First-principles data

ordered Cd0.75Hg0.25S (space group #6) was studied in MACE-MPA-0 (machine-learned potential), where its conventional cell volume equals 212.1 Å³, its number of atoms in the cell equals 8 and its volume per atom equals 26.52 Å³.
Within r²SCAN, intermetallic Zr2MoPd (space group #123) is found to have a volume of the conventional unit cell of 74.12 Å³ and a number of atoms in the cell of 4.
Within r²SCAN+D3(BJ)-ATM+SOC, potassium palladium platinum sulfide (K4PdPtS4) (space group #8) is found to have a unit cell volume of 488.1 Å³ and a number of atoms in the cell of 20.
Co5IrNi2Si4 (space group I-42m) was studied in r²SCAN+rVV10, where its cell volume V equals 293.7 Å³ and its number of atoms in the cell equals 24.
intermetallic SrIrCo (space group #74) was studied in PBEsol, where its volume of the conventional unit cell equals 208.9 Å³ and its number of atoms in the cell equals 12.
YPtSb (space group F-43m) was studied in PW91, where its unit cell volume (Z = 4) equals 288.9 Å³.
Within r²SCAN, Mo3Rh2Ir3 (space group Immm) is found to have a unit cell volume (Z = 2) of 231.8 Å³ and a volume per atom of 14.49 Å³.
Li2VO2F (lithium vanadium oxyfluoride) (space group #12) was studied in PBEsol, where its volume of the unit cell (24 atoms) equals 197.5 Å³.
intermetallic MgScCu2 (space group #225) was studied in r²SCAN-L, where its volume of the conventional unit cell (16 atoms) equals 256.1 Å³.
Within GFN1-xTB (tight binding), tin silicide (Sn2Si3) (space group #8) is found to have a unit cell volume of 514.0 Å³, a number of formula units Z of 4 and a volume per atom of 25.70 Å³.
Sc2SbBr2 (space group #164) was studied in PBEsol, where its unit cell volume (Z = 1) equals 133.6 Å³.
Within PBEsol, rocksalt tantalum(IV) carbide (space group #225) is found to have a conventional cell volume (8 atoms) of 87.53 Å³ and a volume per atom of 10.94 Å³.